Pnma InSbS3(001) on I4/mmm Ba4Sb2O(001); r2SCAN+rVV10 with HSE06 band edges; valence-band offset (InSbS3 minus Ba4Sb2O): -1.87 eV; conduction-band offset (InSbS3 minus Ba4Sb2O): -0.675 eV
Fm-3m SrTe(100) on P21/c ZrO2(11-1); r2SCAN+rVV10 with HSE06 band edges; valence-band offset (SrTe minus ZrO2): 2.96 eV; conduction-band offset (SrTe minus ZrO2): -0.0457 eV
Pm-3m BaZrO3(100) on P42/ncm AuBr(001); r2SCAN+rVV10 with HSE06 band edges; valence-band offset (BaZrO3 minus AuBr): -0.105 eV; conduction-band offset (BaZrO3 minus AuBr): 2.07 eV
KLuS2(10-14)/CuBr(110) interface; r2SCAN+rVV10 with HSE06 band edges; valence-band offset (KLuS2 minus CuBr): -0.601 eV; conduction-band offset (KLuS2 minus CuBr): 0.494 eV
Ca3WO6(010)/Bi2SiO5(110) interface; r2SCAN+rVV10 with HSE06 band edges; valence-band offset (Ca3WO6 minus Bi2SiO5): -0.76 eV
P2/c InTaO4(010) on I41/a BaMoO4(101); r2SCAN+rVV10 with HSE06 band edges; valence-band offset (InTaO4 minus BaMoO4): 0.0705 eV; conduction-band offset (InTaO4 minus BaMoO4): -0.0953 eV
KMgF3(100)/GaSb(100) interface; r2SCAN+rVV10 with HSE06 band edges; valence-band offset (KMgF3 minus GaSb): -6.01 eV; conduction-band offset (KMgF3 minus GaSb): 3.17 eV
Bi12GeO20(110)/KNdTe2(10-14) interface; r2SCAN+rVV10 with HSE06 band edges (remark: 4f levels left out); valence-band offset (Bi12GeO20 minus KNdTe2): -2.20 eV
F-43m InSb(110) on F-43m ScAuSn(110); r2SCAN+rVV10 with HSE06 band edges; valence-band offset (InSb minus ScAuSn): -0.648 eV; conduction-band offset (InSb minus ScAuSn): -0.715 eV
R-3c AlF3(0001) on P63/mmc WSe2(0001), fit 2; r2SCAN+rVV10 with HSE06 band edges; valence-band offset (AlF3 minus WSe2): -8.35 eV; conduction-band offset (AlF3 minus WSe2): 0.983 eV
MgCl2(0001)/6H SiC(0001)B interface; r2SCAN+rVV10 with HSE06 band edges; valence-band offset (MgCl2 minus SiC): -4.08 eV; conduction-band offset (MgCl2 minus SiC): 0.00942 eV
Y3Al5O12(100)/CuAlTe2(001) interface; r2SCAN+rVV10 with HSE06 band edges; valence-band offset (Y3Al5O12 minus CuAlTe2): -2.31 eV; conduction-band offset (Y3Al5O12 minus CuAlTe2): 1.83 eV
ZnSe(110)/InGaP2(100) [zincblende (110)] interface, lattice match 3; r2SCAN+rVV10 (remark: this method missed its lab check); valence-band offset (ZnSe minus InGaP2): -0.53 eV; conduction-band offset (ZnSe minus InGaP2): -0.14 eV
RbHoSe2(0001)/Ba2OTe(001) interface; r2SCAN+rVV10 with HSE06 band edges (remark: 4f levels left out); valence-band offset (RbHoSe2 minus Ba2OTe): 1.95 eV; conduction-band offset (RbHoSe2 minus Ba2OTe): 2.10 eV
Fm-3m PbS(110) on I41/amd HfSiO4(100); r2SCAN+rVV10 with HSE06 band edges; valence-band offset (PbS minus HfSiO4): 3.61 eV
SiC(110) (F-43m)/Ga2Te5(100) interface; r2SCAN+rVV10 with HSE06 band edges; valence-band offset (SiC minus Ga2Te5): -0.90 eV; conduction-band offset (SiC minus Ga2Te5): -0.17 eV
P-3m1 Ba3MgNb2O9(11-20) on F-43m InP(110); r2SCAN+rVV10 with HSE06 band edges; valence-band offset (Ba3MgNb2O9 minus InP): -2.74 eV; conduction-band offset (Ba3MgNb2O9 minus InP): 0.133 eV
InGaSb2(100) [zincblende (110)]/InSb(110) interface; HSE06 (remark: not checked against measurements); valence-band offset (InGaSb2 minus InSb): 0.05 eV; conduction-band offset (InGaSb2 minus InSb): 0.08 eV
Cs2TeCl6(100)/SnO2(110) interface; r2SCAN+rVV10 with HSE06 band edges; valence-band offset (Cs2TeCl6 minus SnO2): 1.68 eV; conduction-band offset (Cs2TeCl6 minus SnO2): 2.02 eV
KYS2(10-14)/InP(110) interface; r2SCAN+rVV10 with HSE06 band edges; valence-band offset (KYS2 minus InP): -1.41 eV; conduction-band offset (KYS2 minus InP): 0.462 eV
SrSe(100)/FeF2(001) interface; r2SCAN+rVV10 with HSE06 band edges; valence-band offset (SrSe minus FeF2): -0.347 eV; conduction-band offset (SrSe minus FeF2): -1.12 eV
TiO2(110) (P4_2/mnm)/tetragonal HfO2(100) interface; r2SCAN+rVV10 with HSE06 band edges; valence-band offset (TiO2 minus HfO2): 0.517 eV; conduction-band offset (TiO2 minus HfO2): -2.41 eV
ZnGeN2(100)/HgCdO2(100) interface; r2SCAN+rVV10 with HSE06 band edges; valence-band offset (ZnGeN2 minus HgCdO2): 0.49 eV; conduction-band offset (ZnGeN2 minus HgCdO2): 1.91 eV
F-43m BAs(110) on P3221 SiO2(01-11); r2SCAN+rVV10 with HSE06 band edges; valence-band offset (BAs minus SiO2): 3.61 eV; conduction-band offset (BAs minus SiO2): -2.50 eV
Te(10-10)/MoSe2(0001) interface; r2SCAN+rVV10 with HSE06 band edges; valence-band offset (Te minus MoSe2): 0.683 eV; conduction-band offset (Te minus MoSe2): -0.307 eV
MgCl2(0001)/KCl(110) interface, lattice match 3; r2SCAN+rVV10 with HSE06 band edges; valence-band offset (MgCl2 minus KCl): -1.93 eV; conduction-band offset (MgCl2 minus KCl): -1.52 eV
MgGeP2(100)/Si3Ge(110) [diamond structure (100)] interface, lattice match 3; HSE06 (remark: not checked against measurements); valence-band offset (MgGeP2 minus Si3Ge): -0.57 eV; conduction-band offset (MgGeP2 minus Si3Ge): 0.67 eV
NiWO4(120)/FeP2(010) interface; r2SCAN+rVV10 with HSE06 band edges; valence-band offset (NiWO4 minus FeP2): -1.79 eV; conduction-band offset (NiWO4 minus FeP2): 0.49 eV
CaO(100)/CaSe(100) interface; r2SCAN+rVV10 with HSE06 band edges; valence-band offset (CaO minus CaSe): -0.808 eV; conduction-band offset (CaO minus CaSe): 1.66 eV
P-4m2 AlGaAs2(100) [zincblende (110)] on F-43m InP(110); r2SCAN+rVV10 (remark: not checked against measurements); valence-band offset (AlGaAs2 minus InP): 0.10 eV; conduction-band offset (AlGaAs2 minus InP): 0.42 eV
ferroelectric orthorhombic HfO2(100)/Sr2Ge(100) interface; r2SCAN+rVV10 with HSE06 band edges; valence-band offset (HfO2 minus Sr2Ge): -5.16 eV; conduction-band offset (HfO2 minus Sr2Ge): 0.102 eV
CaAl4O7(110)/Y2Si2O7(110) interface; r2SCAN+rVV10 with HSE06 band edges; valence-band offset (CaAl4O7 minus Y2Si2O7): 0.55 eV; conduction-band offset (CaAl4O7 minus Y2Si2O7): -0.19 eV